* NaPuVCl6 [P-31c, trigonal]: r2SCAN+U+rVV10 total magnetic moment per atom 0.33 μB/atom
* Ba2Sr3Sb3 [P63/mcm]: r2SCAN+rVV10 (remark: the magnetic order is undecided) total magnetic moment per atom 0.11 μB/atom
* La2SnSi [Amm2]: r2SCAN total magnetic moment per atom 0.04 μB/atom
* KGaO2 [R3, rhombohedral]: r2SCAN total magnetic moment per atom 0.00 μB/atom
* Li2ReBr6 [P-31m]: r2SCAN (remark: not the ground state) total magnetic moment per atom 0.33 μB/atom
* AgMgF3 [Pnma]: r2SCAN+rVV10 total magnetic moment per atom 0.00 μB/atom
* Sc3Se3S [Cm, monoclinic]: r2SCAN+rVV10 total magnetic moment per atom 0.00 μB/atom
* CsMgScSe3 [Cmcm, orthorhombic]: r2SCAN total magnetic moment per atom 0.00 μB/atom
* Ti3NbO8 [C2/m, monoclinic]: r2SCAN+U total magnetic moment per atom 0.00 μB/atom
* Fe4RhPt [F-43m, cubic]: r2SCAN total magnetic moment per atom 2.05 μB/atom
* Gd(HF)(BF4)2F [P21/m, monoclinic]: r2SCAN total magnetic moment per atom 0.00 μB/atom
* NaFeTi3O8 [Cm, monoclinic]: r2SCAN+U total magnetic moment per atom 0.00 μB/atom